Formula; Symmetry; Functional; Result
Ca₂TaVO₆; P2₁/c, No. 14; r²SCAN+U; "n(Ta 5d) per atom summed over filled states 2.4; DOS-weighted average of E − E_VBM over occupied Ta 5d states -5.46 eV; n(V 3d) per atom summed over filled states 3.1; DOS-weighted average of E − E_VBM over occupied V 3d states -2.37 eV; n(O 2p) per atom summed over filled states 5.1; DOS-weighted average of E − E_VBM over occupied O 2p states -3.99 eV"
Sc₅Cu₂Bi; I4/mcm, No. 140; r2SCAN; "n(Bi 6p) per atom summed over filled states 4.0; E_F-referenced center of mass of the occupied Bi 6p partial DOS -3.23 eV"
rock-salt SnSe; Fm-3m; r²SCAN+rVV10; "n(Sn 5s) per atom summed over filled states 1.9; E_F-referenced center of mass of the occupied Sn 5s partial DOS -6.41 eV; n(Sn 5p) per atom summed over filled states 1.8; n(Se 4p) per atom summed over filled states 4.5; E_F-referenced center of mass of the occupied Se 4p partial DOS -3.68 eV"
Y₄PtSn₈; Pmm2, No. 25; r2SCAN; "n(Sn 5p) per atom summed over filled states 2.7; E_F-referenced center of mass of the occupied Sn 5p partial DOS -2.82 eV"
Fe₃Ni₆Ir; P2₁/m, No. 11; r2SCAN; "n(Fe 3d) per atom summed over filled states 6.6; E_F-referenced center of mass of the occupied Fe 3d partial DOS -3.32 eV; n(Ni 3d) per atom summed over filled states 8.8; E_F-referenced center of mass of the occupied Ni 3d partial DOS -2.45 eV; n(Ir 5d) per atom summed over filled states 8.1; E_F-referenced center of mass of the occupied Ir 5d partial DOS -3.81 eV"
LaRh2GaGe; I4mm; r2SCAN; "n(La 5d) per atom summed over filled states 2.0; E_F-referenced center of mass of the occupied La 5d partial DOS -2.72 eV; n(La 4f) per atom summed over filled states 0.2; E_F-referenced center of mass of the occupied La 4f partial DOS -2.02 eV; n(Rh 4d) per atom summed over filled states 8.3; E_F-referenced center of mass of the occupied Rh 4d partial DOS -2.79 eV"
V₁₂Sn₃Bi; Pmmm, No. 47; r2SCAN; "n(V 3d) per atom summed over filled states 4.0; E_F-referenced center of mass of the occupied V 3d partial DOS -1.42 eV; n(Sn 5s) per atom summed over filled states 1.3; E_F-referenced center of mass of the occupied Sn 5s partial DOS -8.58 eV; n(Sn 5p) per atom summed over filled states 3.2; E_F-referenced center of mass of the occupied Sn 5p partial DOS -3.41 eV"
Y₃Pd₇Ge₂; I4/mmm, No. 139; r2SCAN; "n(Y 4d) per atom summed over filled states 1.9; E_F-referenced center of mass of the occupied Y 4d partial DOS -2.71 eV; n(Pd 4d) per atom summed over filled states 9.3; E_F-referenced center of mass of the occupied Pd 4d partial DOS -3.19 eV; n(Ge 4s) per atom summed over filled states 1.4; E_F-referenced center of mass of the occupied Ge 4s partial DOS -9.45 eV"
C₂H₅N₉Te; P2₁/c, No. 14; r²SCAN+rVV10; "n(C 2p) per atom summed over filled states 3.2; DOS-weighted average of E − E_VBM over occupied C 2p states -4.43 eV; n(H 1s) per atom summed over filled states 0.7; DOS-weighted average of E − E_VBM over occupied H 1s states -5.01 eV; n(N 2p) per atom summed over filled states 3.1; DOS-weighted average of E − E_VBM over occupied N 2p states -4.75 eV"
TiNiRuIr; Pmmm, No. 47; r2SCAN; "n(Ti 3d) per atom summed over filled states 2.9; E_F-referenced center of mass of the occupied Ti 3d partial DOS -2.53 eV; n(Ni 3d) per atom summed over filled states 8.7; E_F-referenced center of mass of the occupied Ni 3d partial DOS -2.07 eV; n(Ru 4d) per atom summed over filled states 7.3; E_F-referenced center of mass of the occupied Ru 4d partial DOS -2.69 eV"
La₃Ag₃In₈; Immm, No. 71; r2SCAN; "n(In 5s) per atom summed over filled states 1.1; E_F-referenced center of mass of the occupied In 5s partial DOS -6.09 eV; n(In 5p) per atom summed over filled states 2.1; E_F-referenced center of mass of the occupied In 5p partial DOS -2.94 eV"
SrCaPtAu; F-43m; r2SCAN; "n(Pt 5d) per atom summed over filled states 9.5; E_F-referenced center of mass of the occupied Pt 5d partial DOS -2.68 eV; n(Au 5d) per atom summed over filled states 9.9; E_F-referenced center of mass of the occupied Au 5d partial DOS -4.85 eV"
Na₂AcAlH₈; P2/m, No. 10; r2SCAN; "n(Ac 6d) per atom summed over filled states 1.9; DOS-weighted average of E − E_VBM over occupied Ac 6d states -2.75 eV; n(Ac 5f) per atom summed over filled states 0.5; DOS-weighted average of E − E_VBM over occupied Ac 5f states -1.99 eV; n(Al 3p) per atom summed over filled states 2.0; DOS-weighted average of E − E_VBM over occupied Al 3p states -4.06 eV"
RhPd2PtGa2; Pmc21; r2SCAN; "n(Rh 4d) per atom summed over filled states 8.4; E_F-referenced center of mass of the occupied Rh 4d partial DOS -2.18 eV; n(Pd 4d) per atom summed over filled states 9.3; E_F-referenced center of mass of the occupied Pd 4d partial DOS -3.07 eV; n(Pt 5d) per atom summed over filled states 9.0; E_F-referenced center of mass of the occupied Pt 5d partial DOS -3.48 eV"
γ-MnO₂; C2/m, No. 12; r²SCAN+U; "n(Mn 3d) per atom summed over filled states 4.8; DOS-weighted average of E − E_VBM over occupied Mn 3d states -4.35 eV; n(O 2p) per atom summed over filled states 4.9; DOS-weighted average of E − E_VBM over occupied O 2p states -3.41 eV"
LaY₃Co₈P₈; P4/mmm, No. 123; r2SCAN; "n(La 5d) per atom summed over filled states 2.2; E_F-referenced center of mass of the occupied La 5d partial DOS -3.09 eV; n(La 4f) per atom summed over filled states 0.2; E_F-referenced center of mass of the occupied La 4f partial DOS -1.82 eV; n(Y 4d) per atom summed over filled states 2.3; n(Co 3d) per atom summed over filled states 8.0"
LaCuOS; P4/nmm, No. 129; r2SCAN; "n(La 5d) per atom summed over filled states 1.3; DOS-weighted average of E − E_VBM over occupied La 5d states -3.89 eV; n(La 4f) per atom summed over filled states 0.2; DOS-weighted average of E − E_VBM over occupied La 4f states -2.91 eV; n(Cu 3d) per atom summed over filled states 9.8; DOS-weighted average of E − E_VBM over occupied Cu 3d states -2.06 eV"
NaPdNp₂S₄; Cmcm, No. 63; r2SCAN; "n(Pd 4d) per atom summed over filled states 9.1; E_F-referenced center of mass of the occupied Pd 4d partial DOS -2.49 eV; n(Np 6d) per atom summed over filled states 2.2; n(Np 5f) per atom summed over filled states 4.1; E_F-referenced center of mass of the occupied Np 5f partial DOS -0.86 eV; n(S 3p) per atom summed over filled states 4.6"
Li₂Mg₂RhPdZn₂; P4̄m2, No. 115; r2SCAN; "n(Rh 4d) per atom summed over filled states 9.0; E_F-referenced center of mass of the occupied Rh 4d partial DOS -2.21 eV; n(Pd 4d) per atom summed over filled states 9.7; E_F-referenced center of mass of the occupied Pd 4d partial DOS -3.34 eV; n(Zn 3d) per atom summed over filled states 10; E_F-referenced center of mass of the occupied Zn 3d partial DOS -7.23 eV"
Gd₅Pd₂O₁₂; C2/m, No. 12; r2SCAN; "n(Gd 5d) per atom summed over filled states 1.2; E_F-referenced center of mass of the occupied Gd 5d partial DOS -2.38 eV; n(Gd 4f) per atom summed over filled states 7.1; E_F-referenced center of mass of the occupied Gd 4f partial DOS -2.28 eV; n(Pd 4d) per atom summed over filled states 7.8; E_F-referenced center of mass of the occupied Pd 4d partial DOS -4.01 eV"
Li₃Au₅; Cmmm, No. 65; r2SCAN; "n(Au 5d) per atom summed over filled states 9.8; E_F-referenced center of mass of the occupied Au 5d partial DOS -4.43 eV"
LaCuZn₂Al; Imm2, No. 44; r2SCAN; "n(La 5d) per atom summed over filled states 2.5; E_F-referenced center of mass of the occupied La 5d partial DOS -2.00 eV; n(La 4f) per atom summed over filled states 0.2; E_F-referenced center of mass of the occupied La 4f partial DOS -1.48 eV; n(Cu 3d) per atom summed over filled states 9.7; E_F-referenced center of mass of the occupied Cu 3d partial DOS -3.18 eV"
CaInMo₂O₈; I4̄, No. 82; r²SCAN+U; "n(O 2p) per atom summed over filled states 4.9; DOS-weighted average of E − E_VBM over occupied O 2p states -4.26 eV"
YAu₁₁In; C2/m, No. 12; r2SCAN; "n(In 5p) per atom summed over filled states 2.6; E_F-referenced center of mass of the occupied In 5p partial DOS -4.26 eV"
ZrRhPdIn; F4̄3m, No. 216; r2SCAN; "n(Zr 4d) per atom summed over filled states 2.8; E_F-referenced center of mass of the occupied Zr 4d partial DOS -2.91 eV; n(Rh 4d) per atom summed over filled states 8.4; E_F-referenced center of mass of the occupied Rh 4d partial DOS -2.60 eV; n(Pd 4d) per atom summed over filled states 9.2; E_F-referenced center of mass of the occupied Pd 4d partial DOS -3.73 eV"
Np₂MnIr₃; R3̄m, No. 166; r2SCAN; "n(Np 6d) per atom summed over filled states 2.6; E_F-referenced center of mass of the occupied Np 6d partial DOS -3.09 eV; n(Np 5f) per atom summed over filled states 4.1; E_F-referenced center of mass of the occupied Np 5f partial DOS -1.05 eV; n(Mn 3d) per atom summed over filled states 5.5; E_F-referenced center of mass of the occupied Mn 3d partial DOS -2.94 eV"
FeGa₂Se₄; I4̄, No. 82; r2SCAN; "n(Fe 3d) per atom summed over filled states 6.4; DOS-weighted average of E − E_VBM over occupied Fe 3d states -3.13 eV; n(Ga 4s) per atom summed over filled states 1.0; DOS-weighted average of E − E_VBM over occupied Ga 4s states -7.80 eV; n(Ga 4p) per atom summed over filled states 1.7; n(Se 4p) per atom summed over filled states 4.6"
Na₂BiAsTe₄; P2/m, No. 10; r²SCAN+rVV10; "n(Bi 6s) per atom summed over filled states 2.0; DOS-weighted average of E − E_VBM over occupied Bi 6s states -10.30 eV; n(Bi 6p) per atom summed over filled states 2.5; DOS-weighted average of E − E_VBM over occupied Bi 6p states -3.48 eV; n(As 4s) per atom summed over filled states 2.0; DOS-weighted average of E − E_VBM over occupied As 4s states -10.20 eV"
Rh₂ZnAl; Fm3̄m, No. 225; r2SCAN; "n(Rh 4d) per atom summed over filled states 8.6; E_F-referenced center of mass of the occupied Rh 4d partial DOS -2.46 eV; n(Zn 3d) per atom summed over filled states 10; E_F-referenced center of mass of the occupied Zn 3d partial DOS -7.04 eV; n(Al 3p) per atom summed over filled states 2.3; E_F-referenced center of mass of the occupied Al 3p partial DOS -3.88 eV"
Ba4RhO6; I4/mmm; r2SCAN; "n(Ba 5p) per atom summed over filled states 5.9; E_F-referenced center of mass of the occupied Ba 5p partial DOS -11.52 eV; n(Rh 4d) per atom summed over filled states 7.0; E_F-referenced center of mass of the occupied Rh 4d partial DOS -3.59 eV; n(O 2p) per atom summed over filled states 5.2; E_F-referenced center of mass of the occupied O 2p partial DOS -2.27 eV"
Cs₃La₃PuTe₈; R3̄m, No. 166; r²SCAN+rVV10; "n(Cs 5p) per atom summed over filled states 6.0; DOS-weighted average of E − E_VBM over occupied Cs 5p states -8.21 eV; n(La 5d) per atom summed over filled states 1.8; n(La 4f) per atom summed over filled states 0.2; DOS-weighted average of E − E_VBM over occupied La 4f states -0.66 eV; n(Pu 6d) per atom summed over filled states 2.4"
BaTa₅O₈; P4/m, No. 83; r2SCAN; "n(Ba 5p) per atom summed over filled states 5.9; E_F-referenced center of mass of the occupied Ba 5p partial DOS -13.93 eV; n(Ta 5d) per atom summed over filled states 3.2; E_F-referenced center of mass of the occupied Ta 5d partial DOS -4.14 eV; n(O 2p) per atom summed over filled states 4.9; E_F-referenced center of mass of the occupied O 2p partial DOS -6.05 eV"